{"compound": "FrRbCu₂Te₂", "space_group": "Cm, #8", "method": "r2SCAN+rVV10", "E above hull [meV/atom]": 11, "density [g cm⁻³]": 5.67, "formation energy E_f calculated with spin–orbit coupling (SOC) [eV atom⁻¹]": -0.678}
{"compound": "PtBiSe (001)", "space_group": "P2₁3, #198", "system": "6.4 Å thick", "method": "r2SCAN", "surface ionization energy [eV]": 4.67}
{"compound": "Ce2Ta3Nb3S12", "space_group": "R32", "system": "temperature: 300", "method": "r2SCAN", "4-phonon to total scattering rate ratio for heat-carrying modes (phonon BTE, r2SCAN, 300 K) [%]": 4.1, "cutoff MFP giving half of the total lattice thermal conductivity at 300 K by the BTE with the r2SCAN meta-GGA [nm]": 75.2}
{"compound": "Li3USn2Se6", "space_group": "C2/m", "method": "r2SCAN", "calculated bandgap energy [eV]": 0.61}
{"compound": "LiAsBr₄", "space_group": "C2/c, #15", "method": "r2SCAN+rVV10 shifted to the HSE06 gap", "long-wavelength index of refraction": 2.28, "ε_inf": 5.22, "real part of the complex refractive index at 589 nm": 2.44, "optical anisotropy Δn in the long-wavelength limit": 0.164, "optical anisotropy Δn (589 nm)": 0.238, "Abbe number": 10}
{"compound": "Sr₇Bi₃N₂", "space_group": "Cmmm, #65", "method": "r2SCAN+rVV10", "orbital-resolved DOS at EF for Sr 4d (eV⁻¹ per Sr atom)": 0.20, "orbital-resolved DOS at EF for Bi 6s (eV⁻¹ per Bi atom)": 0.045, "orbital-resolved DOS at EF for Bi 6p (eV⁻¹ per Bi atom)": 1.14, "orbital-resolved DOS at EF for N 2p (eV⁻¹ per N atom)": 0.42}
{"compound": "YFe₂BC", "space_group": "Cmcm, #63", "method": "r2SCAN + SOC", "orbital magnetic moment of iron with spins along the b axis [μ_B]": 0.053, "orbital moment of B for a-axis magnetisation [μ_B]": -0.001}
{"compound": "CdSnSiO5", "space_group": "C2/c", "system": "at 16 GPa", "method": "MACE-MPA-0 (machine-learned potential)", "remark": "without LO-TO splitting", "highest Γ-point phonon frequency [cm-1]": 988}
{"compound": "Sr₂YAgSe₄", "space_group": "P2/m, #10", "system": "at 2 gigapascals", "method": "PET-OMAD-S (machine-learned potential)", "volume [Å³ per atom]": 25.3}
{"compound": "Sr₂IrPt₃Si₄", "space_group": "P4̄m2, #115", "method": "r2SCAN", "Drude plasma frequency [eV]": 4.19, "root mean square (RMS) electron velocity on the Fermi surface [×10⁵ m/s]": 5.94, "ρλ [×10⁻¹⁶ Ω m²]": 17.4, "ωp,min [eV]": 1.51, "maximum plasma frequency [eV]": 5.02, "best-axis ρλ [×10⁻¹⁶ Ω m²]": 12.0}
{"compound": "VPd₆Au₃", "space_group": "P2₁/m, #11", "method": "r2SCAN", "magnitude of ms(V) with SOC [μ_B]": 1.45, "total spin magnetic moment with spin-orbit coupling [μB per formula unit]": 1.63}
{"compound": "Ti5Sb3P", "space_group": "P63/mcm", "method": "r2SCAN", "ΔHf [eV atom⁻¹]": -0.74}
{"compound": "TiAg₉", "space_group": "C2/m, #12", "method": "r2SCAN", "orbital-resolved DOS at EF for Ti 3d (eV⁻¹ per Ti atom)": 1.75, "orbital-resolved DOS at EF for Ag 4d (eV⁻¹ per Ag atom)": 0.044}
{"compound": "La₂CuN₂F₂", "space_group": "I4/mmm, #139", "method": "r2SCAN", "electron occupation of the 5d subshell per lanthanum atom": 1.2, "centroid of the occupied La 5d PDOS (EF = 0) [eV]": -4.07, "electron occupation of the 4f subshell per lanthanum atom": 0.2, "centroid of the occupied La 4f PDOS (EF = 0) [eV]": -2.91, "electron occupation of the 3d subshell per copper atom": 9.3, "centroid of the occupied Cu 3d PDOS (EF = 0) [eV]": -3.53}
{"compound": "FePd₆", "space_group": "C2/m, #12", "method": "r2SCAN", "maximum local magnetic moment [μ_B]": 3.59, "volume magnetization μ0M [T]": 0.62, "modulus of the electron spin polarization P(EF) [%]": 61}
{"compound": "Y₃Zn₂Al", "space_group": "P4/mmm, #123", "method": "r2SCAN", "remark": "without LO-TO splitting", "highest Γ-point phonon frequency [cm-1]": 240}